Simulation summary

r²SCAN predicts that HfZr₂Pd₄Sb₄ (space group #121) has a unit cell volume of 502.3 Å³ and a number of atoms in the cell of 22. MACE-MPA-0 (machine-learned potential) predicts that LiNbO3-type lithium tantalate has a unit cell volume (hexagonal axes, 30 atoms) of 326.0 Å³. GGA-PBEsol gives AgGaSe₂O₈ (space group #12) a unit cell volume of 323.7 Å³ and a number of formula units Z of 2. MACE-MPA-0 (machine-learned potential) predicts that AuAg₂Sn (space group #38) has a unit cell volume (Z = 4) of 312.8 Å³. r²SCAN predicts that CdZn₂F₆ (space group #60) has a unit cell volume of 436.0 Å³, a number of atoms in the cell of 36 and a volume per atom of 12.11 Å³. GGA-PBEsol predicts that BAl₃N₂P₂ (space group #156) has a unit cell volume of 112.7 Å³ and a number of atoms in the cell of 8. GGA-PBEsol gives TiFePb (space group P63/mmc) (remark: not the ground state) a unit cell volume (6 atoms) of 96.83 Å³. HSE06+D3 predicts that perovskite potassium magnesium fluoride has a unit cell volume of 62.05 Å³ and a number of atoms in the cell of 5. N12 gives CaPt₃Ga₄ (space group #123) a unit cell volume of 145.6 Å³, a number of atoms in the cell of 8 and a volume per atom of 18.20 Å³. GGA-PBE predicts that Sr₂FeH₆ (space group #225) has a unit cell volume of 411.8 Å³, a number of formula units Z of 4 and a volume per atom of 11.44 Å³. r²SCAN predicts that orthorhombic BaCu₂Se₂ has a unit cell volume of 433.4 Å³, a number of atoms in the cell of 20 and a volume per atom of 21.67 Å³. HSE06+D3 gives GaSeCl (space group Pnnm) a unit cell volume of 294.4 Å³ and a number of atoms in the cell of 12. LDA predicts that SrInN (space group P4/nmm) has a unit cell volume (Z = 2) of 117.8 Å³. GGA-PBEsol gives Mg₃HfTiMnN₆ (space group #5) a unit cell volume of 238.0 Å³ and a number of atoms in the cell of 24. r²SCAN predicts that CsCl-type IrGa (space group Pm-3m) has a unit cell volume of 27.79 Å³ and a number of formula units Z of 1. r²SCAN gives CaYCo₂Ga (space group #44) a unit cell volume (10 atoms) of 183.0 Å³. r2SCAN+rVV10 gives In3Ga2Sb5 (space group I-4m2) a unit cell volume (20 atoms) of 642.2 Å³. HSE gives Cd₅Zn₂Se₇ (space group #160) a unit cell volume (hexagonal axes, 42 atoms) of 1145 Å³ and a volume per atom of 27.27 Å³. GGA-PBEsol predicts that InHBr (space group #12) has a unit cell volume (Z = 4) of 345.2 Å³. r2SCAN+D3(BJ) predicts that BaLaNO (space group #8) has a unit cell volume of 157.8 Å³, a number of formula units Z of 2 and a volume per atom of 19.72 Å³. rev-vdW-DF2 predicts that TiS₂ (titanium disulfide) (space group #205) has a unit cell volume (Z = 4) of 213.5 Å³ and a volume per atom of 17.80 Å³. GGA-PBEsol gives V₂Mo₅ (space group #12) a unit cell volume of 204.5 Å³ and a number of formula units Z of 2. r²SCAN gives TcCo₄Sn₆ (space group #121) a unit cell volume of 398.0 Å³ and a number of atoms in the cell of 22. GGA-PBEsol gives GaAlPSb (space group #25) a unit cell volume of 97.34 Å³ and a number of atoms in the cell of 4.